NaCl-type cadmium sulfide, +2% biaxial strain parallel to (001) by GW (G₀W₀@HSE06) => calculated band gap 1.19 eV [lab value: unstrained CdS (phase not stated): band gap 2.42 eV (direct, bulk)]
SrNi4In2 (space group I4/mcm), (101) surface, 8.3 Å film by HSE => calculated band gap 0.00 eV
ordered GaSe0.5S0.5 (space group #156) by LDA => calculated band gap 1.11 eV
PaNBr (space group #166) by HSE => calculated band gap 0.79 eV
Y2RuSn (space group #123) by r²SCAN => calculated band gap 0.00 eV
W3Ti (space group #223) by HSE => calculated band gap 0.00 eV
orthorhombic strontium stannate (space group #62), (001) facet, film 8.6 angstroms in thickness by r²SCAN => calculated band gap 1.83 eV [lab value: bulk SrSnO3 (Pnma): band gap 4.16 eV]
B1 strontium selenide, r2SCAN+rVV10 optimized structure by r2SCAN0 => calculated band gap 4.02 eV [lab value: band gap 3.81 eV (NaCl type, single crystal, 2 K, indirect, X conduction band to Gamma valence band)]
high-temperature clinoenstatite (magnesium metasilicate) (space group #15) by DD-RSH-CAM => calculated band gap 9.08 eV [lab value: MgSiO3 (enstatite, Pbca): band gap 8.8 eV (300 K, normal-incidence specular reflectance)]
KAlO2 (space group Fd-3m) by GW (G₀W₀@r2SCAN) => calculated band gap 6.06 eV
MgHg3Se4 (space group P-43m), on the lattice of MgHg3S4 by evGW0@r2SCAN => calculated band gap 0.94 eV
CuAlSTe (space group Cc), +1% biaxial strain in the (001) plane by GW (G₀W₀@r2SCAN) => calculated band gap 2.15 eV
Na4Dy3PuS8 (space group #166) by HSE (remark: 4f levels left out) => calculated band gap 2.34 eV
ordered Cd0.5Zn0.5SiP2 (space group #82) by r2SCAN+rVV10 => calculated band gap 1.66 eV
HfSnSe4 (space group #44) by HSE => calculated band gap 0.83 eV
Ta3W (space group #10) by M06-SX => calculated band gap 0.00 eV
CaHfN2 (space group #129) by r2SCANh => calculated band gap 2.90 eV
BaPt3In4 (space group #166) by r²SCAN => calculated band gap 0.00 eV
Hf2TaWNi2Si6 (space group #8) by HSE => calculated band gap 0.00 eV
Li9Sr8MgGa8Al12Si2N31 (space group #1) by HSE => calculated band gap 3.45 eV
Sr2SnI6 (space group C2/m), +3% biaxial strain in the (001) plane, other dimensions held by HSE06+D3(BJ) => calculated band gap 2.94 eV
InBiO4 (space group #13), +3% biaxial strain parallel to (001) by GGA-PBEsol => calculated band gap 0.00 eV
Ba3Mg2 (space group P4/mmm) by LDA => calculated band gap 0.00 eV
Rb4IO5 (space group #79) by HSE => calculated band gap 1.74 eV